Formula & Space group & Method & Remark & Result \\
\hline
ScY$_2$AlN$_4$ & Cmmm, orthorhombic & PBEsol & - & unit cell volume (16 atoms) 198.5 Å³ \\
ThCu$_4$Al$_8$ & I4/mmm, tetragonal & r2SCAN & - & unit cell volume 400.1 Å³; number of formula units Z 2 \\
Ir$_2$PdZn$_4$ & I4/mmm, tetragonal & BEEF-vdW & - & volume of the conventional unit cell 222.0 Å³; number of atoms in the cell 14; volume per atom 15.86 Å³ \\
PbCu2O2 & I41/amd & TM & - & unit cell volume 292.3 Å³; number of formula units Z 4 \\
otavite (CdCO3) & R-3c & RPBE & - & volume of the conventional unit cell (hexagonal axes) 376.3 Å³; number of atoms in the cell 30; volume per atom 12.54 Å³ \\
TaTi$_2$Ni$_3$Al$_{18}$ & C2, monoclinic & r2SCAN & - & conventional cell volume (Z = 2) 711.2 Å³ \\
CuAu-ordered CuAlSe$_2$ & - & LDA & - & unit-cell volume (Z = 1) 80.62 Å³ \\
CuAu$_2$In & P4/mmm, tetragonal & PET-OMat-S (machine-learned potential) & - & unit cell volume 69.91 Å³; number of atoms in the cell 4 \\
K$_2$NiCl$_4$ & I4/mmm, tetragonal & PBEsol & doubtful & cell volume 335.4 Å³; number of formula units Z 2 \\
cubic perovskite CaSnO3 & Pm-3m & PBEsol & - & unit cell volume 65.12 Å³; number of formula units Z 1; volume per atom 13.02 Å³ \\
stibiotantalite (TaSbO$_4$) & - & r2SCAN & - & volume of the unit cell (24 atoms) 325.7 Å³ \\
Y$_2$O$_2$S & P6$_3$/mmc, hexagonal & HSE06 & - & unit cell volume 164.0 Å³; number of formula units Z 2; volume per atom 16.40 Å³ \\
V$_4$W$_5$ & C2/m, monoclinic & r2SCAN & - & cell volume V 263.8 Å³; number of atoms in the cell 18 \\
Mg3Tm & Pm-3m & PBE+U & - & cell volume V 107.3 Å³; number of atoms in the cell 4 \\
Ga$_4$I$_7$ & R$\bar{3}$m, rhombohedral & PBEsol & - & volume of the unit cell (hexagonal axes, 66 atoms) 2483 Å³ \\
CsBi4Te6 & C2/m & PBEsol & - & unit cell volume 3176 Å³; number of formula units Z 8 \\